According to r²SCAN with HSE06 band edges, the largely disordered Ni₃Hf–amorphous ZrO₂ interface, interfacial oxygen 7 nm⁻² (remark: a learned potential made the glass; doubtful) has a Schottky barrier Φ_p of 3.675 eV.

At the r2SCAN level, RuRhPt₆ (space group No. 12) shows an electric field gradient V_zz at Ru of -0.73 ×10²¹ V/m², an electric field gradient asymmetry η at the ruthenium nucleus of 0.66, an absolute value of the nuclear quadrupole coupling constant of ruthenium of 8.13 MHz, a position of the highest-frequency peak in the ruthenium NQR spectrum of 2.28 MHz, an electric field gradient V_zz at Rh of 1.38 ×10²¹ V/m² and an electric field gradient asymmetry η at the rhodium nucleus of 0.46.

At the r²SCAN+U level, Ba₂FeO₄ (space group No. 62) shows an energy above hull (E_hull) of 39 meV atom⁻¹ and a density ρ of 5.57 g/cm3.

According to r2SCAN, Ba₃YIn₂O₆ (space group No. 164) has a VLT (10 nm film) of 89 %, a spectral width of the hyperbolic regime of 0.47 eV and an interband ε_2 averaged over 800–2500 nm of 0.95.

At the r2SCAN level, SmTaO4 (space group P2/c) (remark: 4f levels left out) shows an energy above hull (E_hull) of 0.0 meV atom⁻¹, a density ρ of 8.52 g/cm3 and a formation enthalpy with spin-orbit coupling of -3.518 eV/atom. As measured, SmTaO4 (C2/c) has a density of 8.55 g/cm³ (X-ray diffraction).

At the r²SCAN+U level, Sr₂CoTeO₆ (space group No. 2) shows an unsigned on-site spin magnetic moment (Co, w/ SOC) of 2.61 Bohr magnetons.

According to r²SCAN+U, CoTe₆O₁₃ (space group No. 2) (T/K = 300) has an upper cut-off frequency enclosing 50% of the integrated spectral thermal conductivity κ(ω) of 35 cm-1 and an upper cut-off frequency enclosing 90% of the integrated spectral thermal conductivity κ(ω) of 145 cm-1.

At the r²SCAN+rVV10 with HSE06 band edges level, a vacancy on the Cd sublattice in stannite-type Cu₂CdSiTe₄ (remark: further charges may be stable) shows an ε(0/-1) − E_v of 0.04 eV, an E_c − ε(0/-1) of 1.25 eV, an ε(-1/-2) − E_v of 0.16 eV and an E_c − ε(-1/-2) of 1.13 eV.

According to r2SCAN, Ca4NF5 (space group Immm) (at 300 K) has a median speed of heat-carrying phonons along the highest-κ direction of 2.6 km s⁻¹ and a τ_median of heat carriers along the axis of largest κ of 2.8 ps.

According to HSE06, Sr₅Ag (space group No. 123) (+2% biaxial (100) strain at constant perpendicular cell length) has an average DOS within approximately ±0.2 eV of the Fermi level of 0.991 states/eV per atom and a mean in-plane normal stress in the tension-positive convention of 0.645 GPa.

According to r2SCAN, G-phase Zr₆Ni₇Al₁₆ has a L* (CIELAB colour) of 79, a CIE 1976 a* coordinate of -2, a b* (CIELAB color) of 2 and a metric chroma C*_ab of 3.

According to r²SCAN+rVV10, C2H12ClNNa2O8P2 (space group P21/m) has an rms atomic displacement of sodium per Cartesian direction at 298 K of 0.135 Å, an rms atomic displacement of carbon per Cartesian direction at 298 K of 0.127 Å, an rms atomic displacement of phosphorus per Cartesian direction at 298 K of 0.104 Å, an rms atomic displacement of oxygen per Cartesian direction at 298 K of 0.133 Å, an rms atomic displacement of nitrogen per Cartesian direction at 298 K of 0.120 Å and an rms atomic displacement of hydrogen per Cartesian direction at 298 K of 0.194 Å.

According to r²SCAN+rVV10, ZnIn₂SnSb₄(101) surface (space group No. 121) (terminated by half a layer of Zn, with Sb beneath) has a displacement of surface zinc atoms away from the middle of the slab of -1.10 Å.

At the Stillinger-Weber (force field) level, CdHg₂ZnTeS₃ (space group No. 38) (remark: without LO-TO splitting) shows a highest Γ-point phonon frequency of 406 cm-1.

According to the RPA on parting layers (on PBEsol's orbitals, with r²SCAN+rVV10's spacing and relaxation), Sn2TeSe (space group Pmc21) has an E_exf (RPA) of 29.2 meV/Å².

According to r²SCAN with HSE06 band edges, interstitial Sr in SrSc2(SeO3)4 (space group P-1) (remark: further charges may be stable) has a zero-phonon line (ZPL) for hole capture at q = 0 of 2.84 eV, a relaxation energy for hole capture in charge state 0 of 0.96 eV, an avg. phonon energy (h⁺ capture at q = 0) of 66 meV, a crossing-point barrier for nonradiative multiphonon hole capture by the center in charge state 0 of 0.93 eV, a peak emission energy E_em for hole capture at charge 0 (if radiative) of 1.89 eV and an emission FWHM at 300 K for hole capture in charge state 0 of 0.64 eV.

According to r2SCAN, HfVB₂ (space group No. 38) has a shear modulus μ of 183 GPa, an E-modulus of 428 GPa, a ν of 0.17, a density ρ of 9.48 g/cm3, a B of 218 GPa and a universal anisotropy index (5G_V/G_R + K_V/K_R − 6) of 0.20.

According to r2SCAN, Ca4H5Si3B5O20 (space group P1) has an energy above hull (E_hull) of 2 meV atom⁻¹, a cohesive energy of 5.94 eV/atom and a density ρ of 3.00 g/cm3. Measurements on Ca4H5Si3B5O20 (bakerite, P21/c) find a density of 2.88 g/cm³.

According to r²SCAN+U, MgCoMn3O8 (space group C2/m) has a volume per atom of 10.7 Å³/atom.

At the r²SCAN+U level, La₃NiAl₂O₉ (space group No. 150) (remark: metallic, and in good metals electrons carry most of the heat) shows a compressional wave velocity of 6.91 km s⁻¹, a transverse speed of sound of 3.82 km s⁻¹, a Debye-averaged speed of sound of 4.26 km s⁻¹, a characteristic Debye temperature Θ of 569 K and a minimal lattice thermal conductivity (k_min) of 1.6 W/m-K.

According to HSE06, NaInUCl₆ (space group No. 163) has a computed bandgap of 2.74 eV.

According to r2SCAN, CrNi₂Pt (space group No. 119) has a DOS at the Fermi level (SOC included) of 0.97 per eV per atom and a spin-orbit-corrected cohesive energy E_coh of 4.60 eV/atom.

According to r²SCAN+rVV10, ZrCu₂Ni₂Ga (space group No. 44) has a volume per atom of 13.1 Å³/atom.

At the r2SCAN level, Cu2HgSiS4 (space group Pmn21) shows an energy above hull (E_hull) of 0.0 meV atom⁻¹, a cohesive energy of 3.59 eV/atom, a density ρ of 5.23 g/cm3 and a formation enthalpy with spin-orbit coupling of -0.497 eV/atom. In experiments on Cu2HgSiS4 (Pmn21), the density is 5.2271 g/cm³ (orthorhombic, X-ray density).

According to PBEsol, Ta₅Co (space group No. 65) (remark: without LO-TO splitting) has a highest Γ-point phonon frequency of 193 cm-1.

According to r2SCAN, Na5LuW4O16 (space group I41/a) has a K/μ of 2.47, a compressional wave velocity of 3.89 km s⁻¹, a transverse speed of sound of 1.99 km s⁻¹, a Debye-averaged speed of sound of 2.23 km s⁻¹, a characteristic Debye temperature Θ of 276 K and a minimal lattice thermal conductivity (k_min) of 0.76 W/m-K.

At the r2SCAN level, Sr₂LaSi₄ (space group No. 71) shows a maximum ρλ over the transport axes of 41.4 ×10⁻¹⁶ Ω m².

At the r²SCAN with HSE06 band edges level, a vacancy on the B sublattice in magnesium tetraboride (space group No. 62) (position 8d, fractional coordinates 0.13, 0.06, 0.44, growth limit with the lowest E_form for this defect) (remark: further charges may be stable) shows a defect formation energy at the valence band maximum (q = -1) of 3.23 eV, a defect formation energy at the valence band maximum (q = -2) of 3.63 eV and a defect formation energy at the valence band maximum (q = -3) of 4.43 eV.

At the r²SCAN+rVV10 shifted to the HSE06 gap level, Ba₆Sb₂PN (space group No. 14) shows an index of refraction at 589 nm along a principal axis tilted 11° from a of 3.40, a refractive index at 589 nm at 23° to the c axis of 3.47 and a n (E ∥ b, λ = 589 nm) of 3.59.

At the r2SCAN level, CaRuIrP₂ (space group No. 154) shows a maximum ρλ over the transport axes of 65.0 ×10⁻¹⁶ Ω m².

At the r²SCAN+rVV10 level, PtCOCl2 (space group P42/m) shows a spin-orbit-corrected cohesive energy E_coh of 4.41 eV/atom.

According to r²SCAN+rVV10, K₂Nb₃Cl₉ (space group No. 12) has an energy above hull (E_hull) of 0.0 meV atom⁻¹, a cohesive energy of 4.26 eV/atom and a density ρ of 3.23 g/cm3.